Simulation summary

formula & symmetry & case & method & result \\
\hline
silver aluminum disulfide & P3m1 & - & r2SCAN+rVV10 & magnetic moment 0.00 μB per atom \\
copper zinc silicon selenide & Pmn2_1 & - & r²SCAN & field gradient Vzz (Cu) -1.61 ×10²¹ V/m²; field gradient's asymmetry (Cu) 0.73; quadrupole coupling size (Cu) 8.56 MHz; highest NQR line (Cu) 4.64 MHz; field gradient Vzz (Zn) 1.22 ×10²¹ V/m²; field gradient's asymmetry (Zn) 0.72 \\
Hf2V3Mn & R-3m & - & r2SCAN+SOC & spin magnetisation 0.19 T \\
TlGaUBr6 & P-31c & - & r2SCAN+U & magnetisation 0.067 T \\
cubic iron diselenide & - & H at an interstitial site (H_i), in the growth that favours it most & r2SCAN with HSE06 band edges & formation energy with Fermi level at valence band top (charge +1) 0.32 eV; formation energy with Fermi level at valence band top (charge 0) 1.89 eV \\
Cu7Sn & Fm-3m & - & r²SCAN & colour CIELAB (L*) 84; colour CIELAB (a*) 4; colour CIELAB (b*) 7; colour CIELAB (C*) 8 \\
ZrTiSi4 & Amm2 & - & r²SCAN & colour CIELAB (L*) 77; colour CIELAB (a*) -1; colour CIELAB (b*) 1; colour CIELAB (C*) 1 \\
Na2CaGeCl6 & R3 & - & r2SCAN+rVV10 & mean Bader basin volume (Na) 9.2 Å³; mean Bader basin volume (Ca) 13.2 Å³; mean Bader basin volume (Ge) 16.6 Å³; mean Bader basin volume (Cl) 33.5 Å³ \\
tungsten(VI) oxytetrabromide & I4 & - & r2SCAN+rVV10 and r2SCAN & elastic constant (C11) 21.5 GPa; elastic constant (C12) 11.8 GPa; elastic constant (C13) 9.0 GPa; elastic constant (C33) 77.6 GPa; elastic constant (C44) 9.6 GPa; elastic constant (C66) 16.4 GPa \\
WFe2Zn & Fm-3m & - & r²SCAN & mean Bader charge (W) 0.11 e; mean Bader charge (Fe) -0.06 e; mean Bader charge (Zn) 0.01 e \\
CaY6Se8 & Fm-3m & - & r2SCAN+rVV10 & plasma frequency 4.36 eV; rms Fermi velocity 8.54 ×10⁵ m/s; resistivity times mean free path 23.0 ×10⁻¹⁶ Ω m² \\
ZnNi5 & P-62m & - & MS-PBEl & magnetic moment 0.41 μB per atom \\